DFT results

crystal  space group  method  result
HgAsP  R3m  MACE-MPA-0+D3(BJ) (machine-learned potential)  unit cell volume (hexagonal axes, 9 atoms) 226.6 Å³
BaSr4In2Bi  I4/mcm, no. 140  r2SCAN+rVV10  cell volume 1234 Å³; number of formula units Z 4; volume per atom 38.55 Å³
CaZn2O3  Immm, no. 71  HSE06 hybrid DFT  cell volume V (Z = 2) 138.8 Å³
Fe3Si2O8  P21/c  r2SCANh  cell volume 282.6 Å³; number of atoms in the cell 26
ScZnAl  Imma, no. 74  r2SCAN meta-GGA  unit-cell volume 206.5 Å³; number of formula units Z 4
Fe2PdB2  P4/mbm  rMS-RPBEl  volume of the conventional unit cell (Z = 2) 96.17 Å³; volume per atom 9.617 Å³
Co3Ag2Al  C2/m, no. 12  EAM (force field)  cell volume V (Z = 2) 169.9 Å³; volume per atom 14.16 Å³
BaP3  C2/m  r2SCAN+rVV10  unit cell volume (16 atoms) 387.2 Å³; volume per atom 24.20 Å³
Y2CdZrO6  P2_1/c, no. 14  MACE-MPA-0+D3(BJ) (machine-learned potential)  unit cell volume (Z = 2) 274.7 Å³; volume per atom 13.74 Å³
Mn6RhAl  Amm2, no. 38  r2SCAN meta-GGA  unit-cell volume 228.6 Å³; number of atoms in the cell 16
TaNb2WC4  R3m, no. 160  PET-OMAD-S (machine-learned potential)  unit cell volume (hexagonal axes, Z = 3) 259.6 Å³
TlCoS2  R-3m  r2SCAN meta-GGA  unit cell volume (hexagonal axes) 224.4 Å³; number of formula units Z 3
Na2CdSiSe4  I-4, no. 82  r2SCAN meta-GGA  volume of the conventional unit cell (16 atoms) 443.8 Å³; volume per atom 27.74 Å³
La2SiP4  P2_1/m, no. 11  r2SCAN meta-GGA  unit cell volume 322.1 Å³; number of atoms in the cell 14
Cs3BiTe3  R3m, no. 160  HSE06 hybrid DFT  cell volume V (hexagonal axes) 1068 Å³; number of atoms in the cell 21
ordered Ti2Ni2InSb0.5As0.5  I-4, no. 82  PBEsol+U  volume of the conventional unit cell (24 atoms) 378.4 Å³
Mg4TeSe3  P6_3mc, no. 186  PET-OMat-S (machine-learned potential)  cell volume 458.9 Å³; number of formula units Z 2
Sm(OH)2F  P2_1/m, no. 11  r2SCAN meta-GGA  cell volume V 122.8 Å³; number of atoms in the cell 12; volume per atom 10.23 Å³
tetragonal LaOCl  P4/nmm, no. 129  vdW-DF-cx  cell volume V (Z = 2) 114.2 Å³
NaLiTlMgSbSe4  R3m, no. 160  r2SCAN meta-GGA  unit-cell volume (hexagonal axes, Z = 3) 694.4 Å³
β-quartz GeO2  P6222  PET-OMat-S+D3(BJ) (machine-learned potential)  cell volume 149.0 Å³; number of formula units Z 3
TlBi  Pm-3m  r2SCAN+rVV10  unit cell volume 60.02 Å³; number of atoms in the cell 2
Y2ZnZrO6  P2_1/c, no. 14  MACE-MPA-0+D3(BJ) (machine-learned potential)  unit cell volume (Z = 2) 250.4 Å³; volume per atom 12.52 Å³
Ca2OF2  P-3m1  HSE06 hybrid DFT  unit cell volume (Z = 1) 68.83 Å³; volume per atom 13.77 Å³